1. C10H8Br2N2Pb [C2/c]: r²SCAN+rVV10 second-order elastic constant C44 1.5 GPa, second-order elastic constant C55 7.8 GPa, second-order elastic constant C66 1.3 GPa, second-order elastic constant C15 2.6 GPa, second-order elastic constant C25 1.7 GPa, second-order elastic constant C35 5.1 GPa
2. Mg5Au6 [Immm]: r²SCAN second-order elastic constant C11 138 GPa, second-order elastic constant C12 71.3 GPa, second-order elastic constant C13 53.8 GPa, second-order elastic constant C22 117 GPa, second-order elastic constant C23 83.5 GPa, second-order elastic constant C33 125 GPa
3. aluminium phosphate (AlPO4) [C2]: r²SCAN second-order elastic constant C11 20.0 GPa, second-order elastic constant C12 5.7 GPa, second-order elastic constant C13 4.6 GPa, second-order elastic constant C22 45.4 GPa, second-order elastic constant C23 -5.6 GPa, second-order elastic constant C33 32.1 GPa
4. Au5Zn2Ga2 [C2/m]: r²SCAN second-order elastic constant C44 21.2 GPa, second-order elastic constant C55 33.4 GPa, second-order elastic constant C66 9.8 GPa, second-order elastic constant C15 -13.1 GPa, second-order elastic constant C25 6.7 GPa, second-order elastic constant C35 -22.4 GPa
5. Ba8AuN2 [C2/m]: r²SCAN+rVV10 second-order elastic constant C46 1.0 GPa
6. Ba4PtAu2 [C2/m]: r²SCAN second-order elastic constant C46 3.5 GPa
7. Dy3Co2Ge4 [C2/m]: r²SCAN second-order elastic constant C44 54.6 GPa, second-order elastic constant C55 53.4 GPa, second-order elastic constant C66 81.4 GPa, second-order elastic constant C15 9.2 GPa, second-order elastic constant C25 9.5 GPa, second-order elastic constant C35 -17.2 GPa
8. Rh2AuZn3 [P4/mmm]: r²SCAN second-order elastic constant C11 214 GPa, second-order elastic constant C12 158 GPa, second-order elastic constant C13 137 GPa, second-order elastic constant C33 250 GPa, second-order elastic constant C44 79.2 GPa, second-order elastic constant C66 100 GPa
9. SmRuSi [P4/nmm]: r²SCAN second-order elastic constant C11 209 GPa, second-order elastic constant C12 70.6 GPa, second-order elastic constant C13 61.6 GPa, second-order elastic constant C33 111 GPa, second-order elastic constant C44 36.6 GPa, second-order elastic constant C66 107 GPa
10. Ti2Ni2Pt [P4/mbm]: r²SCAN second-order elastic constant C11 335 GPa, second-order elastic constant C12 150 GPa, second-order elastic constant C13 146 GPa, second-order elastic constant C33 279 GPa, second-order elastic constant C44 85.4 GPa, second-order elastic constant C66 103 GPa
11. Sr2GaSnAs [P21/m]: r²SCAN+rVV10 second-order elastic constant C46 -2.2 GPa
12. GdPd3As2 [C2/m]: r²SCAN second-order elastic constant C46 0.0 GPa
13. Y2Rh4AlGe3 [P-4m2]: r²SCAN second-order elastic constant C11 174 GPa, second-order elastic constant C12 142 GPa, second-order elastic constant C13 133 GPa, second-order elastic constant C33 190 GPa, second-order elastic constant C44 44.8 GPa, second-order elastic constant C66 53.2 GPa
14. La8ZnIn2 [C2/m]: r²SCAN second-order elastic constant C11 42.9 GPa, second-order elastic constant C12 26.3 GPa, second-order elastic constant C13 24.7 GPa, second-order elastic constant C22 61.7 GPa, second-order elastic constant C23 30.0 GPa, second-order elastic constant C33 54.3 GPa
15. BaTeS2 [Imm2]: r²SCAN+rVV10 second-order elastic constant C11 46.4 GPa, second-order elastic constant C12 22.3 GPa, second-order elastic constant C13 30.0 GPa, second-order elastic constant C22 64.9 GPa, second-order elastic constant C23 13.3 GPa, second-order elastic constant C33 29.0 GPa
16. Pd7ZnP2 [I4/mmm]: r²SCAN second-order elastic constant C11 240 GPa, second-order elastic constant C12 154 GPa, second-order elastic constant C13 127 GPa, second-order elastic constant C33 250 GPa, second-order elastic constant C44 44.1 GPa, second-order elastic constant C66 72.4 GPa
17. γ-lithium orthovanadate: r²SCAN second-order elastic constant C11 114 GPa, second-order elastic constant C12 60.2 GPa, second-order elastic constant C13 43.3 GPa, second-order elastic constant C22 119 GPa, second-order elastic constant C23 45.9 GPa, second-order elastic constant C33 84.9 GPa
18. MgPtSi2 [P21/m]: r²SCAN second-order elastic constant C11 137 GPa, second-order elastic constant C12 79.4 GPa, second-order elastic constant C13 91.4 GPa, second-order elastic constant C22 190 GPa, second-order elastic constant C23 88.5 GPa, second-order elastic constant C33 278 GPa
19. α-bismuth monoiodide: r²SCAN+rVV10 second-order elastic constant C44 2.4 GPa, second-order elastic constant C55 5.3 GPa, second-order elastic constant C66 14.9 GPa, second-order elastic constant C15 0.3 GPa, second-order elastic constant C25 -1.5 GPa, second-order elastic constant C35 4.0 GPa
20. MgMnF5 [P-1]: r²SCAN+U second-order elastic constant C11 102 GPa, second-order elastic constant C12 54.9 GPa, second-order elastic constant C13 26.5 GPa, second-order elastic constant C22 129 GPa, second-order elastic constant C23 48.3 GPa, second-order elastic constant C33 86.8 GPa
21. C10H16BrN3 [Cc]: r²SCAN+rVV10 second-order elastic constant C46 -0.4 GPa
22. CoRh6Pt [C2/m]: r²SCAN second-order elastic constant C46 1.7 GPa
23. Ba2As2TeO9 [P-1]: r²SCAN second-order elastic constant C45 -4.6 GPa, second-order elastic constant C46 6.5 GPa, second-order elastic constant C56 -3.2 GPa
24. Sc2ZnGa [Fm-3m]: r²SCAN second-order elastic constant C11 119 GPa, second-order elastic constant C12 67.5 GPa, second-order elastic constant C44 84.2 GPa
25. MgHf2Zr3N6 [C2/m]: r²SCAN second-order elastic constant C44 182 GPa, second-order elastic constant C55 185 GPa, second-order elastic constant C66 171 GPa, second-order elastic constant C15 -23.3 GPa, second-order elastic constant C25 24.1 GPa, second-order elastic constant C35 -1.3 GPa
26. Y4PSe2S [P2/m]: r²SCAN second-order elastic constant C11 153 GPa, second-order elastic constant C12 44.3 GPa, second-order elastic constant C13 59.6 GPa, second-order elastic constant C22 157 GPa, second-order elastic constant C23 60.0 GPa, second-order elastic constant C33 137 GPa
27. AgMgGe2O6 [C2/c]: r²SCAN (remark: elastically unstable) second-order elastic constant C44 52.0 GPa, second-order elastic constant C55 56.5 GPa, second-order elastic constant C66 -21.3 GPa, second-order elastic constant C15 31.1 GPa, second-order elastic constant C25 26.6 GPa, second-order elastic constant C35 26.4 GPa
28. Ag2SiSe3 [P21/c]: r²SCAN second-order elastic constant C11 53.7 GPa, second-order elastic constant C12 26.5 GPa, second-order elastic constant C13 25.0 GPa, second-order elastic constant C22 59.9 GPa, second-order elastic constant C23 29.1 GPa, second-order elastic constant C33 52.2 GPa
29. Sr6ScCr(BO3)6 [R-3]: r²SCAN+U second-order elastic constant C11 152 GPa, second-order elastic constant C12 53.7 GPa, second-order elastic constant C13 63.7 GPa, second-order elastic constant C33 220 GPa, second-order elastic constant C44 54.0 GPa, second-order elastic constant C14 0.7 GPa
30. Ni2MnSbO6 [P1]: r²SCAN+U second-order elastic constant C44 86.2 GPa, second-order elastic constant C55 96.5 GPa, second-order elastic constant C66 88.2 GPa, second-order elastic constant C14 11.1 GPa, second-order elastic constant C15 2.0 GPa, second-order elastic constant C16 16.2 GPa
31. Li5CrCl8 [Cmmm]: r²SCAN+U second-order elastic constant C11 45.1 GPa, second-order elastic constant C12 15.6 GPa, second-order elastic constant C13 10.5 GPa, second-order elastic constant C22 46.4 GPa, second-order elastic constant C23 15.7 GPa, second-order elastic constant C33 58.1 GPa
32. yttrium dititanate (Y2Ti2O7) [C2/m]: r²SCAN second-order elastic constant C11 189 GPa, second-order elastic constant C12 113 GPa, second-order elastic constant C13 109 GPa, second-order elastic constant C22 160 GPa, second-order elastic constant C23 101 GPa, second-order elastic constant C33 179 GPa